Formula	Symmetry	Case	Theory	Electron effective mass [m_e]	measured
SiC	P3m1, No. 156	at 7.5 GPa	PBE	0.35	SiC (α, P63mc) at ambient pressure: electron mass 0.6 m_e (averaged effective mass)
MgMoTe2Br2	P3m1	-	r2SCAN	0.79	-
wurtzite BeS	-	-	PBEsol	0.41	-
LiInPI	R3m	at 1 GPa	PBEsol	0.40	-